[r²SCAN+rVV10] Sr2Pt (C2/m): cell volume V = 419.8 Å³, number of formula units Z = 4, volume per atom = 34.98 Å³
[r²SCAN+rVV10] ZrSiTe (No. 129): unit-cell volume = 134.0 Å³, number of formula units Z = 2
[DFT-LDA] In3AlSb4 (No. 8): cell volume V = 517.3 Å³, number of formula units Z = 2
[HSE06+D3] TiZnBi2O6 (No. 6): volume of the conventional unit cell (10 atoms) = 133.3 Å³
[PET-OMat-S (machine-learned potential)] GePb4C4Sn (No. 82): unit-cell volume = 415.8 Å³, number of formula units Z = 2
[GGA-PBE] PbMg2P2 (No. 115): cell volume V (5 atoms) = 111.6 Å³
[GGA-PBE] AlTiO3 (No. 148): volume of the conventional unit cell (hexagonal axes) = 292.5 Å³, number of atoms in the cell = 30
[GGA-PBEsol] V2CrFe (Fm-3m): cell volume V = 184.8 Å³, number of formula units Z = 4, volume per atom = 11.55 Å³
[r²SCAN+rVV10] Mo2HfO8 (No. 15): unit cell volume = 501.2 Å³, number of formula units Z = 4
[HSE06 hybrid DFT] Al3Y4N7 (No. 160): cell volume (hexagonal axes) = 495.3 Å³, number of formula units Z = 3
[r²SCAN+rVV10] Ba2GeTe2Se2 (P21/m): unit-cell volume = 472.6 Å³, number of formula units Z = 2
[r2SCAN meta-GGA] NaI (No. 225): cell volume (Z = 4) = 269.7 Å³